With HSE06+SOC, we obtain for Cu2HgSnTe3Se (Cm) a undoped conductivity over relaxation time (third, 300 K) of 0.033 ×10¹⁸ per Ω m s, a undoped conductivity over relaxation time (third, 600 K) of 0.46 ×10¹⁸ per Ω m s and a undoped conductivity over relaxation time (third, 900 K) of 1.5 ×10¹⁸ per Ω m s.
Calculations on La5Mo2O12 (C2) with r2SCAN+U yield a net moment of 0.00 μB per atom.